Simulation summary

BaGe3SnSr3 (space group No. 25)
functional: HISS
volume of the conventional unit cell: 251.7 Å³
number of formula units Z: 1
volume per atom: 31.46 Å³

PbIn2O5 (space group Cmcm)
functional: DFT-r2SCAN
conventional cell volume: 478.4 Å³
number of atoms in the cell: 32

Au2Ba3Li7 (space group No. 164)
functional: DFT-r2SCAN
unit cell volume: 356.9 Å³
number of atoms in the cell: 12
volume per atom: 29.74 Å³

ilmenite-type MnO3Ti
functional: SCAN
cell volume V (hexagonal axes): 320.1 Å³
number of formula units Z: 6
volume per atom: 10.67 Å³